{"compound": "rhombohedral Ag3Pd3Sn2", "space_group": "R3m", "method": "PET-MAD-S 1.6 (machine-learned potential)", "cell volume V (hexagonal axes) [Å³]": 415.2, "number of formula units Z": 3, "volume per atom [Å³]": 17.30}
{"compound": "tetragonal F4Ge9Se16", "space_group": "I-4", "method": "r²SCAN+rVV10", "cell volume V [Å³]": 1449, "number of atoms in the cell": 58}
{"compound": "CaAgPtGe2", "space_group": "I-4m2", "method": "r2SCAN", "cell volume V [Å³]": 195.2, "number of formula units Z": 2}
{"compound": "Si-III", "method": "BEEF-vdW", "cell volume V [Å³]": 295.4, "number of atoms in the cell": 16}
{"compound": "monoclinic AsS2Tl", "space_group": "P2_1/c", "method": "r²SCAN-L", "cell volume V (Z = 8) [Å³]": 873.9}
{"compound": "monoclinic S6Ta2Ti", "space_group": "C2/m", "method": "r²SCAN+rVV10", "cell volume V (18 atoms) [Å³]": 357.7}
{"compound": "Mg7In2", "space_group": "C2/m", "method": "r2SCAN", "cell volume V [Å³]": 401.2, "number of formula units Z": 2}
{"compound": "cubic Cu3In", "space_group": "Pm-3m", "method": "PBEsol", "cell volume V (Z = 1) [Å³]": 54.45}
{"compound": "HgGa4P4Se", "space_group": "R3m", "method": "PET-MAD-S 1.6 (machine-learned potential)", "cell volume V (hexagonal axes, 30 atoms) [Å³]": 650.2}
{"compound": "orthorhombic CNb", "space_group": "Immm", "method": "PET-MAD-S 1.6 (machine-learned potential)", "cell volume V (4 atoms) [Å³]": 45.57}
{"compound": "orthorhombic Ag2S4SnZn", "space_group": "Fmm2", "method": "MACE-MPA-0 (machine-learned potential)", "cell volume V (Z = 4) [Å³]": 756.3}
{"compound": "orthorhombic MgS4Zn3", "space_group": "Pmm2", "method": "PET-OMat-S (machine-learned potential)", "cell volume V [Å³]": 167.3, "number of formula units Z": 1}
{"compound": "tetragonal AgPt2", "space_group": "I4/mmm", "method": "rMS-RPBEl", "cell volume V (Z = 2) [Å³]": 93.49, "volume per atom [Å³]": 15.58}
{"compound": "In2AlGaS4", "space_group": "I-42m", "method": "LDA", "cell volume V [Å³]": 341.0, "number of formula units Z": 2}
{"compound": "orthorhombic Al3As2B4P5", "space_group": "Imm2", "method": "rMS-RPBEl", "cell volume V (Z = 2) [Å³]": 447.7}
{"compound": "tetragonal S2Se3Zn5", "space_group": "I-4m2", "method": "PBE+D3(BJ)", "cell volume V [Å³]": 425.0, "number of formula units Z": 2}
{"compound": "monoclinic Fe3Sb4W", "space_group": "P2/m", "method": "PBEsol", "cell volume V (8 atoms) [Å³]": 142.7, "volume per atom [Å³]": 17.84}
{"compound": "monoclinic CSZr", "space_group": "C2/m", "method": "PBE", "cell volume V (Z = 4) [Å³]": 181.7, "volume per atom [Å³]": 15.14}
{"compound": "SnIrO4", "space_group": "P21/c", "method": "r2SCAN", "cell volume V (Z = 2) [Å³]": 136.9}
{"compound": "Au4SnSb", "space_group": "P4mm", "method": "HSE06", "cell volume V [Å³]": 124.8, "number of atoms in the cell": 6, "volume per atom [Å³]": 20.80}
{"compound": "Al2O4Zn spinel", "space_group": "Fd-3m", "method": "rigid-ion Morse (force field)", "cell volume V [Å³]": 522.1, "number of atoms in the cell": 56}
{"compound": "trigonal PbPd9Sn2", "space_group": "P-3m1", "method": "LDA", "cell volume V [Å³]": 187.0, "number of formula units Z": 1}
{"compound": "orthorhombic IrO4Sr2", "space_group": "Pbam", "method": "r2SCAN", "cell volume V [Å³]": 197.3, "number of formula units Z": 2, "volume per atom [Å³]": 14.09}
{"compound": "trigonal CaMg5P6Zn3", "space_group": "P31m", "method": "r2SCAN", "cell volume V (Z = 1) [Å³]": 283.9}